{"formula": "MnC₄H₄O₄·4H₂O", "sg": "P1̄", "xc": "r²SCAN+U+rVV10", "electron density of states mass [m_e]": 2.0, "effective density of conduction states at 300 K [per cm³]": 6.9e+19, "distance to the next conduction band of its spin [eV]": 0.43, "distance to the conduction bottom of the other spin [eV]": 0.08, "hole mass [m_e]": 9.2, "hole density of states mass [m_e]": 5.7}
{"formula": "CsWSbO6", "sg": "Ima2", "xc": "DFT (r2SCAN)", "shear modulus [GPa]": 80.2, "Young's modulus [GPa]": 197, "Poisson ratio": 0.23, "density [g/cm³]": 6.45, "hydrostatic bulk modulus [GPa]": 120, "universal anisotropy index": 0.30}
{"formula": "CaPdPtGa2", "sg": "P4/nmm", "xc": "DFT (r2SCAN)", "bulk modulus [GPa]": 100}
{"formula": "Al₅Ta₄", "sg": "I4/mmm", "xc": "Eliashberg theory (on r²SCAN's linear response, with PBEsol's spin-orbit correction)", "Sommerfeld coefficient γ in r2SCAN, with any correction for spin-orbit coupling [mJ/(mol K²)]": 10.32, "superconducting temperature by anisotropic Eliashberg theory in r2SCAN, with any correction for spin-orbit coupling [K]": 0.0, "electron-phonon coupling λ": 0.33, "superconducting temperature by isotropic Eliashberg theory in r2SCAN, with any correction for spin-orbit coupling [K]": 0.0, "product of λ and the phonons' mean square energy in r2SCAN, with any correction for spin-orbit coupling [meV²]": 181, "logarithmic mean energy of the phonons that couple [meV]": 18.2}
{"formula": "Sc2Fe3Si", "sg": "P63/mmc", "xc": "DFT (r2SCAN)", "log moment slope with log volume": 1.11, "hydrostatic bulk modulus [GPa]": 125}
{"formula": "γ-N₅P₃", "xc": "DFT (r2SCAN)", "powder d [pm/V]": 3.62, "largest d with pump and harmonic polarised alike [pm/V]": 6.02, "Miller ratio [pm/V]": 0.064}
{"formula": "Ag₂AlMg₂Zn₅", "sg": "P4/mbm", "xc": "DFT (r2SCAN)", "resistivity times mean free path along worst axis [×10⁻¹⁶ Ω m²]": 19.3}
{"formula": "B₂Fe₄MnP", "sg": "Fmmm", "case": "point defect Cl_P, 1 of 4 replaced", "xc": "DFT-PBEsol", "density of states within about 0.4 eV of the Fermi level [states/eV per atom]": 0.854, "spin polarisation near the Fermi level [%]": -24.38, "net spin moment of the cell [μB]": 32.49, "largest spin moment on one atom [μB]": 1.959}
{"formula": "B₂BeSc", "sg": "Cmcm", "xc": "DFT (r2SCAN)", "density [g/cm³]": 3.31, "energy above competing phases [meV/atom]": 39, "cohesive energy [eV/atom]": 5.69, "states at Fermi level [per eV per atom]": 0.19}
{"formula": "Au₂Cs₃KSb₂", "sg": "Pm", "xc": "r²SCAN+rVV10 shifted to the HSE06 gap", "refractive index at long wavelengths": 2.69, "electronic permittivity": 7.22, "refractive index at 589 nm": 3.55, "birefringence at long wavelengths": 0.494, "birefringence at 589 nm": 1.431, "onset of direct absorption at 1 per μm [eV]": 1.64}
{"formula": "MoPtRuV", "sg": "Pmmm", "xc": "DFT (r2SCAN)", "interband ε2 (3 eV)": 27, "interband ε2 (5 eV)": 8.8}
{"formula": "CaF₆HgRb₂", "sg": "Fm3̄m", "xc": "r²SCAN shifted to the HSE06 gap", "refractive index at long wavelengths": 1.50, "electronic permittivity": 2.24, "refractive index at 589 nm": 1.51, "Abbe number": 68, "onset of direct absorption at 1 per μm [eV]": 5.72, "computed onset above band gap [eV]": 0.42}